Calculated properties

With r2SCAN+rVV10, we obtain for Ba<sub>4</sub>NS (C2/m, No. 12) (remark: elastically unstable) a stiffness matrix element C<sub>44</sub> of 13.7 GPa, a stiffness matrix element C<sub>55</sub> of 2.8 GPa, a stiffness matrix element C<sub>66</sub> of -0.4 GPa, a stiffness matrix element C<sub>15</sub> of 4.7 GPa, a stiffness matrix element C<sub>25</sub> of -0.8 GPa and a stiffness matrix element C<sub>35</sub> of -5.0 GPa.
With r2SCAN, we obtain for Sr2Pd2Ag3 (C2/m) a stiffness matrix element C<sub>44</sub> of 31.5 GPa, a stiffness matrix element C<sub>55</sub> of 21.8 GPa, a stiffness matrix element C<sub>66</sub> of 24.3 GPa, a stiffness matrix element C<sub>15</sub> of -2.4 GPa, a stiffness matrix element C<sub>25</sub> of 15.2 GPa and a stiffness matrix element C<sub>35</sub> of -7.4 GPa.
With r2SCAN+U, we obtain for FeCr(PO4)2 (R3) a stiffness matrix element C<sub>11</sub> of 266 GPa, a stiffness matrix element C<sub>12</sub> of 143 GPa, a stiffness matrix element C<sub>13</sub> of 106 GPa, a stiffness matrix element C<sub>33</sub> of 222 GPa, a stiffness matrix element C<sub>44</sub> of 72.1 GPa and a stiffness matrix element C<sub>14</sub> of 3.0 GPa.
Calculations on C<sub>8</sub>H<sub>8</sub>DyNO<sub>9</sub> (P-1, No. 2) with r2SCAN+rVV10 yield a stiffness matrix element C<sub>11</sub> of 43.1 GPa, a stiffness matrix element C<sub>12</sub> of 14.9 GPa, a stiffness matrix element C<sub>13</sub> of 21.5 GPa, a stiffness matrix element C<sub>22</sub> of 62.2 GPa, a stiffness matrix element C<sub>23</sub> of 37.3 GPa and a stiffness matrix element C<sub>33</sub> of 85.8 GPa.
Calculations on YPt4Zn2Al (R-3m) with r2SCAN yield a stiffness matrix element C<sub>11</sub> of 246 GPa, a stiffness matrix element C<sub>12</sub> of 138 GPa, a stiffness matrix element C<sub>13</sub> of 112 GPa, a stiffness matrix element C<sub>33</sub> of 126 GPa, a stiffness matrix element C<sub>44</sub> of 32.7 GPa and a stiffness matrix element C<sub>14</sub> of -17.2 GPa.
With r2SCAN+rVV10, we obtain for K3Cu3Nb2S8 (C2/c) a stiffness matrix element C<sub>44</sub> of 6.4 GPa, a stiffness matrix element C<sub>55</sub> of 6.6 GPa, a stiffness matrix element C<sub>66</sub> of 12.1 GPa, a stiffness matrix element C<sub>15</sub> of -4.9 GPa, a stiffness matrix element C<sub>25</sub> of -4.4 GPa and a stiffness matrix element C<sub>35</sub> of -3.5 GPa.
Calculations on CuZr2Se4 (Fd-3m) with r2SCAN yield a stiffness matrix element C<sub>11</sub> of 111 GPa, a stiffness matrix element C<sub>12</sub> of 64.1 GPa and a stiffness matrix element C<sub>44</sub> of 28.4 GPa.
Calculations on La8Ir5Cu (I-4) with r2SCAN yield a stiffness matrix element C<sub>16</sub> of -0.4 GPa.
Calculations on Pt<sub>2</sub>Y<sub>6</sub>Te<sub>3</sub>S (C2/m, No. 12) with r2SCAN+rVV10 yield a stiffness matrix element C<sub>11</sub> of 117 GPa, a stiffness matrix element C<sub>12</sub> of 43.5 GPa, a stiffness matrix element C<sub>13</sub> of 51.1 GPa, a stiffness matrix element C<sub>22</sub> of 115 GPa, a stiffness matrix element C<sub>23</sub> of 52.9 GPa and a stiffness matrix element C<sub>33</sub> of 114 GPa.
Calculations on BaLa5Bi6 (C2/m) with r2SCAN+rVV10 yield a stiffness matrix element C<sub>11</sub> of 75.7 GPa, a stiffness matrix element C<sub>12</sub> of 27.2 GPa, a stiffness matrix element C<sub>13</sub> of 39.8 GPa, a stiffness matrix element C<sub>22</sub> of 76.7 GPa, a stiffness matrix element C<sub>23</sub> of 39.8 GPa and a stiffness matrix element C<sub>33</sub> of 63.4 GPa.
With r2SCAN+rVV10, we obtain for C<sub>10</sub>H<sub>18</sub>O<sub>4</sub> (P-1, No. 2) a stiffness matrix element C<sub>44</sub> of 9.2 GPa, a stiffness matrix element C<sub>55</sub> of 5.6 GPa, a stiffness matrix element C<sub>66</sub> of 10.7 GPa, a stiffness matrix element C<sub>14</sub> of 0.4 GPa, a stiffness matrix element C<sub>15</sub> of 0.3 GPa and a stiffness matrix element C<sub>16</sub> of -1.0 GPa.
Calculations on SnPd<sub>2</sub>Si (Pmn2<sub>1</sub>, No. 31) with r2SCAN yield a stiffness matrix element C<sub>11</sub> of 146 GPa, a stiffness matrix element C<sub>12</sub> of 113 GPa, a stiffness matrix element C<sub>13</sub> of 117 GPa, a stiffness matrix element C<sub>22</sub> of 189 GPa, a stiffness matrix element C<sub>23</sub> of 103 GPa and a stiffness matrix element C<sub>33</sub> of 192 GPa.